Computed values

According to r2SCAN+rVV10, Pnma TiSi(210) on Fm-3m PbSe(100) has a shortest distance across of 2.40 Å.

At the r2SCAN+rVV10 level, tetragonal Ba2Ag4GeSb3 [No. 115] shows a reflectance (450 nm) of 41 %, a reflectance (550 nm) of 37 %, a reflectance (633 nm) of 35 % and a reflectance (650 nm) of 36 %.

At the r2SCAN level, hexagonal CaRh6Si4 [No. 187] shows a plasma frequency of 3.31 eV, a rms Fermi velocity of 4.37 ×10⁵ m/s, a resistivity times mean free path of 20.9 ×10⁻¹⁶ Ω m², a lowest plasma frequency of 3.24 eV, a highest plasma frequency of 3.45 eV and a resistivity times mean free path along best axis of 19.8 ×10⁻¹⁶ Ω m².

At the r2SCAN level, hexagonal Sr4Ta2O9 [No. 176] shows a volume of 15.7 Å³/atom.

According to PBEsol, MgYCu2 [Fm-3m] has a bulk modulus of 77 GPa.

At the LDA level, orthorhombic BaGa2S2Se2 [No. 66] shows a hole mass (harmonic mean over directions) of 0.614 m_e.

At the PBEsol level, tetragonal LiAsN2 [No. 122] shows a lowest optical phonon at the zone centre (negative if imaginary) of 283.2 cm⁻¹, a mean electronic relative permittivity of 5.048, a long-wavelength refractive index (mean over directions) of 2.247 and a birefringence (extraordinary less ordinary index) of 0.104.

According to r2SCAN, trigonal BaTaSbO6 [No. 163] (at 300 K) has a median free path (heat carriers) of 21 nm, a median speed (heat carriers) of 2.5 km/s and a median lifetime (heat carriers) of 9.7 ps.

At the r2SCAN+rVV10 level, hexagonal AuSn (10-11) on top of half-Heusler LiZnP (110) shows a shortest distance across of 2.38 Å and an interface dipole of 0.941 eV.

According to r2SCAN, orthorhombic Y5ScZn6 [No. 65] has a field gradient Vzz (Sc) of -0.56 ×10²¹ V/m², a field gradient's asymmetry (Sc) of 0.60, a quadrupole coupling size (Sc) of 3.01 MHz and a highest NQR line (Sc) of 0.620 MHz.

At the HSE06 + spin-orbit coupling level, positive charge carriers (holes) in LiInSi2O6 pyroxene shows a Seebeck coefficient at 300 K (doping 1e+18 per cm³) of 727 μV/K, a Seebeck coefficient at 300 K (doping 1e+19 per cm³) of 529 μV/K, a Seebeck coefficient at 300 K (doping 1e+20 per cm³) of 332 μV/K and a Seebeck coefficient at 300 K (doping 1e+21 per cm³) of 144 μV/K.

At the HSE06 + spin-orbit coupling level, electrons in Cs3ReO5 [Cmcm] shows a Seebeck coefficient at 600 K (doping 1e+18 per cm³) of -703 μV/K, a Seebeck coefficient at 600 K (doping 1e+19 per cm³) of -504 μV/K, a Seebeck coefficient at 600 K (doping 1e+20 per cm³) of -307 μV/K and a Seebeck coefficient at 600 K (doping 1e+21 per cm³) of -115 μV/K.

According to r2SCAN+rVV10, orthorhombic NiMnSnTe3 [No. 63] has a net moment of 0.63 μB/atom.

At the r2SCAN level, AgBS2 [R3c] shows an energy above hull of 0.0 meV/atom, a cohesive energy of 4.11 eV/atom and a density of 3.58 g/cm³.

At the r2SCAN level, tetragonal Zn2Cu [No. 129] (-2.4% biaxial strain in the (001) plane) shows a volume of 13.1 Å³/atom.

At the Boltzmann equation in PET-MAD, on a structure that the potential relaxed and DFT didn't level, monoclinic TlBaMg3V3O12 [No. 15] (temperature: 300) shows a mean lattice thermal conductivity at 300 K by the Boltzmann equation in a learned potential of 1.37 W/(m K), a lattice thermal conductivity in its best direction at 300 K by the Boltzmann equation in a learned potential of 1.68 W/(m K), a lattice thermal conductivity in its worst direction at 300 K by the Boltzmann equation in a learned potential of 1.10 W/(m K), a ratio of the best direction's lattice thermal conductivity to the worst's at 300 K by the Boltzmann equation in a learned potential of 1.53, a mean lattice thermal conductivity with one isotope of each element at 300 K by the Boltzmann equation in a learned potential of 1.38 W/(m K) and a mean width of the phonons, as a share of their frequency, at 300 K by the Boltzmann equation in a learned potential of 3.32 %.

At the PBEsol level, tetragonal CsZn4BiAs2 [No. 123] (+2% uniaxial strain along [001]) shows a lowest optical phonon at the zone centre (negative if imaginary) of -33.06 cm⁻¹.

At the r2SCAN level, tetragonal Hf4NbAl3 [No. 123] shows a plasma frequency of 2.24 eV, a rms Fermi velocity of 3.68 ×10⁵ m/s, a resistivity times mean free path of 38.6 ×10⁻¹⁶ Ω m², a lowest plasma frequency of 2.02 eV, a highest plasma frequency of 2.62 eV and a resistivity times mean free path along best axis of 29.2 ×10⁻¹⁶ Ω m².

According to r2SCAN, LuNiAl4 [Cmcm] has a nearest neighbours (Ni–Al) of 2.30 Å, a nearest neighbours (Al–Al) of 2.59 Å and a nearest neighbours (Lu–Al) of 2.95 Å.

At the r2SCAN level, orthorhombic La6Zn5Bi [No. 65] shows a field gradient Vzz (Bi) of -13.3 ×10²¹ V/m², a field gradient's asymmetry (Bi) of 0.44, a quadrupole coupling size (Bi) of 135 MHz and a highest NQR line (Bi) of 22.2 MHz.

According to r2SCAN+rVV10, SiTe [R-3m] has a nearest neighbours (Si–Te) of 2.67 Å.

According to r2SCAN+U, monoclinic Li4FeTeO6 [No. 5] has a Curie Weiss temperature of 1.4 K.

At the DD-RSH-CAM level, a chlorine atom occupying a selenium lattice site in triclinic LiGeSe2 [No. 2] (site 2i at 0.26 0.66 0.07) shows a transition level above valence band (+1/-1) of 1.73 eV and a transition level below conduction band (+1/-1) of 0.87 eV.

According to HSE06, K2Zr3OF12 [R-3m] has a theoretical band gap of 7.66 eV.

At the r2SCAN level, Y4C2F [Imma] shows a mean Bader basin volume (Y) of 17.7 Å³, a mean Bader basin volume (C) of 20.4 Å³ and a mean Bader basin volume (F) of 14.1 Å³.

At the r2SCAN level, SrSn2F6 [C2/c] shows a nearest neighbours (Sn–F) of 2.05 Å and a nearest neighbours (Sr–F) of 2.49 Å.

According to r2SCAN, monoclinic Zn4SiS6 [No. 9] has an electron Frohlich coupling of 0.826, an electron polaron binding of 29 meV, an electron polaron mass of 0.31 m_e, a hole Frohlich coupling of 1.46, a hole polaron binding of 53 meV and a hole polaron mass of 1.1 m_e.

According to r2SCAN+rVV10, cubic KBr (100) on top of β-Mg2Si (110) has a work of separation of 0.27 J/m², a shortest distance across of 2.69 Å and an interface dipole of -1.81 eV.

According to LDA, trigonal In2AlAsSb2 [No. 156] (+2% biaxial strain in the (0001) plane) has an energy relative to the unstrained cell of 7.149 meV/atom and a mean in-plane stress, positive in tension of 2.016 GPa.

According to r2SCAN+rVV10, tetragonal ordered CuIn0.5Al0.5Te2 [No. 121] has a nearest neighbours (Cu–Te) of 2.57 Å, a nearest neighbours (Al–Te) of 2.64 Å and a nearest neighbours (In–Te) of 2.81 Å.

According to r2SCAN, hexagonal YMgAg [No. 189] (remark: metallic, and in good metals electrons carry most of the heat) has an electronic thermal conductivity by Wiedemann Franz at 300 K of 21 W/(m K), a bulk over shear modulus of 3.24, a longitudinal sound speed of 4.08 km/s, a transverse sound speed of 1.91 km/s, a mean sound speed of 2.15 km/s, a Debye temperature of 223 K and a minimum lattice thermal conductivity of 0.54 W/(m K).

At the r2SCAN level, cubic BaSrScSbO6 [No. 216] shows a static permittivity of 28.2.